First-principles data

Crystal & Space group & Case & Method & Remark & Result & expt. \\
\hline
dolomite-type B$_{2}$BaO$_{6}$Ti & - & - & HSE06 & - & optical dielectric constant 3.55; refractive index 1.88; Δn 0.194; reflectivity below the band gap 0.094; electronic dipole polarizability 13.2 Å³ per formula unit & - \\
Al$_{2}$PSb & P3m1 & - & PET-MAD-S 1.6 (machine-learned potential) & - & compression modulus 64 GPa & - \\
amorphous Ta72Al28 oxide & - & - & r2SCAN+rVV10 & a learned potential made the glass; this method failed its lab check; its conductivities tend to be low & k$_{AF}$ (T = 300 K) 0.654 W/(m·K); thermal diffusivity coefficient at 300 K 0.305 mm²/s & - \\
InNZr$_{2}$ MAX phase & - & +1% biaxial strain in the (11-20) plane & r2SCAN & - & softest optical mode frequency at q = 0 (negative if unstable) 63.45 1/cm & - \\
Ba$_{2}$Li$_{2}$S$_{2}$Se$_{3}$Zr & C2/m & - & PET-OMat-S (machine-learned potential) & - & G$_{VRH}$ 23.59 GPa; isotropic Young's modulus in the Voigt–Reuss–Hill (VRH) scheme 58.70 GPa; maximum zone-centre phonon frequency ω$_{max}$ of the modelled cell 392.9 1/cm; VRH Poisson's ratio 0.244; v$_{L}$ (polycrystal) 3.989 km/s; polycrystalline shear wave velocity 2.320 km/s & - \\
AuInZr & F$\bar{4}$3m & - & r2SCAN & - & compression modulus 119 GPa & - \\
CaMnO$_{6}$Sb & P$\bar{3}$1c & at 300 K & r2SCAN+U & - & size of cubic forces relative to harmonic forces in per cent for classical thermal motion 19; four-phonon share of heat-carrying phonon scattering in per cent 4; wave-like tunneling share of κ$_{L}$ in percent 5 & - \\
BaNi$_{2}$SbSn & P4/nmm & - & r2SCAN+rVV10 & doubtful & electronic density of states near the Fermi level (within about 0.2 eV) 0.572 states/eV per atom & - \\
Cr$_{2}$FeInO$_{8}$ & C2/m & - & r2SCAN+U & - & C$_{11}$ 116 GPa; C$_{12}$ 75.1 GPa; C$_{13}$ 35.6 GPa; C$_{22}$ 230 GPa; C$_{23}$ 77.1 GPa; C$_{33}$ 141 GPa & - \\
Co$_{2}$LaSi$_{2}$Sr & P4mm & - & r2SCAN & - & minimum cobalt–silicon bond distance d$_{min}$ 2.25 angstrom; minimum lanthanum–silicon bond distance d$_{min}$ 3.07 angstrom; minimum strontium–silicon bond distance d$_{min}$ 3.17 angstrom & - \\
O$_{24}$P$_{6}$Sb$_{3}$W & R3 & - & r2SCAN+U & - & energy above hull (E$_{hull}$) 45 meV per atom; mass density 3.86 g/cm³ & - \\
Ni$_{5}$SSn & P4/mmm & - & r2SCAN & - & ħω_p 3.95 eV; root-mean-square Fermi velocity 3.49 ×10⁵ m/s; electrical resistivity times electron MFP 12.3 ×10⁻¹⁶ Ω m²; smallest intraband plasma frequency 3.76 eV; Drude plasma energy (maximum over directions) 4.04 eV; figure of merit ρλ along the optimal transport axis 11.3 ×10⁻¹⁶ Ω m² & - \\
AsS$_{2}$ & P2$_{1}$ & at 300 K & r2SCAN+rVV10 & - & 50% quantile of the κ$_{L}$-weighted phonon frequency distribution 33 1/cm; 90% quantile of the κ$_{L}$-weighted phonon frequency distribution 63 1/cm & - \\
Cu$_{4}$P$_{2}$Sr & R$\bar{3}$m & - & r2SCAN & - & cell volume per atom 15.6 Å^3/atom & - \\
CsLiS$_{2}$Sn & C2/m & - & r2SCAN+rVV10 shifted to the HSE06 gap & - & refractive index extrapolated to infinite wavelength 2.31; optical dielectric constant 5.33; refractive index at 589 nm 2.51; static electronic birefringence 0.319; birefringence Δn at 589 nm 0.492; direct absorption onset at α = 1 μm⁻¹ 2.72 eV & - \\
AsCsRb$_{2}$ & Fm$\bar{3}$m & - & HSE12s & - & m$_{e}$* 0.16 mₑ & - \\
Mo$_{3}$Rh & Fm$\bar{3}$m & - & MS2 & - & electronic density of states near the Fermi level (within about 0.2 eV) 1.869 states/eV per atom; Fermi velocity averaged over the Fermi surface 2.545 10⁵ m/s & - \\
AuCHf$_{3}$N & P$\bar{3}$m1 & - & r2SCAN & - & ħω_p 3.20 eV; root-mean-square Fermi velocity 4.64 ×10⁵ m/s; electrical resistivity times electron MFP 23.4 ×10⁻¹⁶ Ω m²; smallest intraband plasma frequency 2.16 eV; Drude plasma energy (maximum over directions) 3.61 eV; figure of merit ρλ along the optimal transport axis 18.7 ×10⁻¹⁶ Ω m² & - \\
BaGa$_{2}$S$_{6}$Si & P1 & - & r2SCAN & - & G 19.9 GPa; Young modulus 50.6 GPa; ν 0.27; mass density 3.55 g/cm³; K 36.2 GPa; universal anisotropy index (5G_V/G$_{R}$ + K$_{V}$/K$_{R}$ − 6) 1.5 & BaGa2S6Si (trigonal, R3): density 3.622 g/cm³ (calculated from lattice parameters, X-ray) \\
As$_{4}$Ni$_{2}$Pd$_{2}$TiZr$_{2}$ & Pm & - & r2SCAN & - & C$_{44}$ 71.1 GPa; C$_{55}$ 47.0 GPa; C$_{66}$ 71.0 GPa; C$_{15}$ 5.1 GPa; C$_{25}$ 0.2 GPa; C$_{35}$ 4.2 GPa & - \\
Rh$_{4}$Sb$_{3}$Si & Pm & - & r2SCAN & - & number of electrons in occupied 5p states per Sb atom 3.1; occupied Sb 5p band center relative to the Fermi level -4.41 eV & - \\
In$_{2}$NSc$_{6}$ & Fm$\bar{3}$m & - & r2SCAN & - & cell volume per atom 20.3 Å^3/atom & - \\
As$_{2}$GeO$_{4}$ & P2$_{1}$/c & N-for-O substitution (N$_{\mathrm{O}}$), site 4e at 0.17 0.23 0.81 & r2SCAN with HSE06 band edges & - & ZPL (e⁻ capture at q = 0) 2.50 eV; lattice relaxation energy for electron capture by the 0 charge state 0.98 eV; average phonon energy for electron capture in charge state 0 62 meV; lower bound to the Huang-Rhys S factor for electron capture at a centre in charge state 0 15.8; classical CC-diagram barrier to nonradiative electron trapping by a defect of charge 0 0.60 eV; peak photon energy emitted if electron capture by the 0 charge state is radiative 1.53 eV & - \\
MgO$_{3}$Pt & R$\bar{3}$ & temperature: 300 & Boltzmann equation in PET-MAD, on a structure that the potential relaxed and DFT didn't & - & average phonon thermal conductivity at 300 K from Boltzmann transport with an ML potential 18.57 W/(m·K); highest principal lattice thermal conductivity at 300 K from the Peierls–Boltzmann equation with a machine-learned force field 21.63 W/(m·K); phonon thermal conductivity κ$_{ph}$ in the direction where it is lowest, from the Boltzmann equation with an ML potential at 300 K 12.46 W/(m·K); ratio of κ$_{L}$ along the most conductive direction to that along the least conductive at 300 K (Boltzmann transport, ML interatomic potential) 1.74; MLIP-BTE average κ$_{lat}$ at 300 K with no isotope scattering 18.75 W/(m·K); average fractional linewidth Γ/ω at T = 300 K from the phonon BTE with an ML potential 0.96 % & - \\